compound & space group & system & method & remark & result & experiment \\
\hline
Ca$_5$Ag & Pnma & - & r²SCAN & - & free-carrier plasma frequency 2.54 eV; root-mean-square Fermi velocity 3.01 ×10⁵ m/s; product of resistivity and mean free path 24.8 ×10⁻¹⁶ Ω m²; lowest Drude plasma frequency 2.47 eV; ħω_p (max) 2.64 eV; figure of merit ρλ along the optimal transport axis 23.7 ×10⁻¹⁶ Ω m² & - \\
ScTi$_4$Ir$_5$ & P4/mmm & (101) face, 8.7 Å thick & PET-OMAD-S (machine-learned potential) & - & surface energy γ 2.54 J m⁻² & - \\
cubic GaMo$_4$S$_8$ & - & - & r2SCAN0 & - & lattice parameter a 9.737 Å & a = 9.73 Å (single crystal, X-ray diffraction) \\
Sr$_2$RhAs$_2$ & C2/m & - & r2SCAN+rVV10 & - & Sr-4d N(E$_F$) per eV per Sr atom 0.30; Rh-4d N(E$_F$) per eV per Rh atom 0.87; As-4s N(E$_F$) per eV per As atom 0.022; As-4p N(E$_F$) per eV per As atom 0.47 & - \\
SrFeSn$_3$ & I4mm & - & r²SCAN & metallic, and in good metals electrons carry most of the heat & B/G ratio 2.64; speed of sound (longitudinal) 3.41 km s⁻¹; transverse acoustic velocity 1.71 km s⁻¹; mean sound velocity v$_m$ 1.92 km s⁻¹; θ$_D$ 193 K; minimum lattice thermal conductivity κ$_{min}$ 0.43 W/m·K & - \\
ScHf$_3$Mn$_8$ & Cm & - & r²SCAN & - & DOS at the Fermi level 0.64 per eV per atom & - \\
CaPa$_2$MoO$_8$ & Cmmm & - & r2SCAN shifted to the HSE06 gap & - & theoretical absorption onset energy minus bandgap 1.18 eV; direct absorption onset at α = 10 μm⁻¹ 3.12 eV; α at 589 nm (direct transitions only) 0.41 per μm; ideal solar conversion efficiency of a 0.5 micron thick PV cell without phonon-assisted absorption 7.2 % & - \\
CsZnTlF$_4$ & I4mm & +3% [001] uniaxial strain, lateral dimensions fixed & r²SCAN & - & mean nearest-neighbour (NN) spacing 2.264 Å; shortest Tl nearest-neighbour distance 2.779 Å; distance from thallium to the furthest atom in its first coordination sphere 2.957 Å & - \\
La$_3$BiPN & P2$_1$/m & - & r2SCAN+rVV10 & - & ΔE$_f$ -1.51 eV atom⁻¹ & - \\
Ta$_4$GeC$_3$ & P6$_3$/mmc & (0001) face & r2SCAN+rVV10 & - & surface energy γ 2.13 J m⁻² & - \\
BiPtAlO$_6$ & P$\bar{3}$1c & - & r²SCAN & - & ΔE$_f$ -1.47 eV atom⁻¹ & - \\
GeSi5 & I-4m2 & at 3 GPa & r²SCAN & - & lowest zone-centre optic mode frequency (negative when imaginary) 112.1 cm⁻¹; mean phonon thermal conductivity κ$_{ph}$ at a temperature of 300 K 70.72 W/m·K; lattice thermal conductivity perpendicular to the c axis at room temperature 76.12 W/m·K; κ$_l$,avg (300 K, no isotope scattering) 78.57 W/m·K & - \\
Hf$_5$Fe$_4$Cu & P4/mmm & - & MACE-MPA-0 (machine-learned potential) & - & ΔE$_f$ -0.28 eV atom⁻¹ & - \\
ScPd$_9$In$_2$ & P4/mmm & - & r²SCAN & - & DOS at the Fermi level 0.69 per eV per atom & - \\
BaLaCuTe$_2$Se & Cmcm & - & r2SCAN+rVV10 & - & theoretical lowest direct bandgap 1.41 eV; theoretical electronic band gap E$_g$ with SOC included 0.89 eV & - \\
BaIr & Pnma & - & GGA-PBEsol & - & ΔE$_f$ -0.08 eV atom⁻¹ & - \\
C$_{14}$H$_{13}$N$_5$O$_5$S & P$\bar{1}$ & - & r2SCAN+rVV10 & - & energy above the convex hull 210 meV/atom; energy of cohesion 5.02 eV atom⁻¹; mass density 1.68 g/cm^3 & - \\
CaB$_2$C$_6$ & Fmm2 & - & r²SCAN & - & electron band mass 0.33 m0 & - \\
Rb$_3$HTe & Pm$\bar{3}$m & - & r2SCAN with spin–orbit coupling & - & energy separation between the VBM and the split-off band 0.68 eV; spin-splitting energy ΔE (VB) 0.00 meV; α (VB spin splitting) 0.00 eV Å; Δ$_{SO}$ (conduction band) 0.003 eV; spin splitting of the conduction band 0.00 meV & - \\
Sc4BiAs2 & Cmcm & - & r²SCAN & - & DOS at the Fermi level 0.60 per eV per atom & - \\
LiTiSi$_2$O$_6$ & C2/c & (110) face, 12.6 Å thick & PBEsol+U & doubtful: it includes the strain energy of another functional's geometry & surface energy γ 0.84 J m⁻² & - \\
IrSi$_2$ & Cmce & - & r²SCAN & - & reflectivity at 450 nm 31 %; reflectivity at 550 nm 39 %; reflectivity at 633 nm 46 %; reflectivity at 650 nm 46 % & - \\
Mn$_2$Ni$_3$Ga & P$\bar{3}$m1 & - & r²SCAN & the magnetic order is undecided & maximum local magnetic moment 3.55 μ_B; saturation magnetisation μ_0M_s 0.66 T; unsigned degree of spin polarisation at E$_F$ 60 %; energy gain of the FM state over the most stable alternative spin configuration -141 meV per magnetic atom & - \\
Ca2Pd3In & R-3m & - & r²SCAN & - & reflectivity at 450 nm 54 %; reflectivity at 550 nm 56 %; reflectivity at 633 nm 70 %; reflectivity at 650 nm 70 % & - \\
Cs$_3$K$_2$AuSb$_2$ & R$\bar{3}$m & -1.2% biaxial strain parallel to (0001) & GGA-PBEsol & without LO-TO splitting & highest optical phonon frequency at Γ 163 cm⁻¹ & - \\
Al$_2$TiBr$_8$ & C2/c & - & r2SCAN+U+rVV10 & - & V$_{zz}$ at the Al nucleus -1.41 ×10²¹ V/m²; quadrupole asymmetry parameter for aluminum 0.29; absolute value of eQV_zz/h at the aluminum nucleus 5.00 MHz; highest Al NQR frequency 1.48 MHz; V$_{zz}$ at the Ti nucleus 4.46 ×10²¹ V/m²; quadrupole asymmetry parameter for titanium 0.47 & - \\
Sc4GeO8 & C2/m & - & r²SCAN & - & lowest zone-centre optic mode frequency (negative when imaginary) 105.4 cm⁻¹; ⟨ε$_∞$⟩ 4.079; polarization-averaged long-wavelength refractive index 2.020 & - \\
Cs$_2$Nb$_3$O$_5$F$_7$ & C2/c & - & r²SCAN & - & number of electrons in occupied 5p states per Cs atom 6.0; centre of gravity of the occupied Cs 5p states with respect to the top of the valence band -5.55 eV; number of electrons in occupied 4d states per Nb atom 2.4; centre of gravity of the occupied Nb 4d states with respect to the top of the valence band -3.68 eV; number of electrons in occupied 2p states per O atom 4.8; centre of gravity of the occupied O 2p states with respect to the top of the valence band -1.94 eV & - \\
Pt$_2$CuGe & P4/mmm & - & r²SCAN & - & V$_{zz}$ at the Cu nucleus -5.26 ×10²¹ V/m²; quadrupole asymmetry parameter for copper 0.00; absolute value of eQV_zz/h at the copper nucleus 28.0 MHz; highest Cu NQR frequency 14.0 MHz; V$_{zz}$ at the Ge nucleus -3.50 ×10²¹ V/m²; quadrupole asymmetry parameter for germanium 0.00 & - \\
Hg$_2$SeTe & I$\bar{4}$2d & - & PET-OMat-S (machine-learned potential) & - & V/N 33.8 Å3/atom & - \\
Na$_6$AuBr$_8$ & I4/mmm & - & r2SCAN+rVV10 shifted to the HSE06 gap & - & refractive index at 589 nm (E ⊥ c) 1.90; refractive index at 589 nm for light polarized along c 1.55 & - \\
LaIrZn3 & Cmcm & - & r²SCAN & - & La-5d N(E$_F$) per eV per La atom 0.75; La-4f N(E$_F$) per eV per La atom 0.10; Ir-5d N(E$_F$) per eV per Ir atom 0.36; Zn-3d N(E$_F$) per eV per Zn atom 0.009 & - \\